{"compound": "MgLiFrTeSe", "space_group": "C2221, orthorhombic", "method": "PBEsol", "bulk modulus B [GPa]": 21}
{"compound": "GaBi2Se4Cl", "space_group": "C2/m, monoclinic", "method": "r2SCAN+rVV10", "6s-projected electron count per Bi site in the occupied bands": 1.9, "barycentre of the filled part of the Bi 6s band referenced to the valence band edge Ev [eV]": -10.00, "6p-projected electron count per Bi site in the occupied bands": 2.2, "4s-projected electron count per Ga site in the occupied bands": 1.1, "barycentre of the filled part of the Ga 4s band referenced to the valence band edge Ev [eV]": -6.64, "4p-projected electron count per Ga site in the occupied bands": 1.8}